First-principles data

1. cubic GaN, doped with 10^16 cm⁻³ Mg, grown at 1000 °C with anion share 1 and 10^0 bar of hydrogen: VASP (PBEsol with hybrid band edges) (remark: hydrogen from H2 or its compound with the anion, whichever gives it the lower chemical potential) acceptor energy level 0.127 eV